Simulation summary

| compound | space group | theory | result |
|---|---|---|---|
| GaCo3Mg2 | #166 | r2SCAN | cell volume (hexagonal axes) 250.5 Å³; number of atoms in the cell 18 |
| Ba4SbTe2Cl | #139 | vdW-DF-cx | cell volume 652.9 Å³; number of formula units Z 2; volume per atom 40.81 Å³ |
| Sn2CSi | P-4m2 | BLYP | cell volume (Z = 1) 95.14 Å³ |
| Mn6CoNi | P-6m2 | PET-OMat-S (machine-learned potential) | cell volume 84.97 Å³; number of atoms in the cell 8 |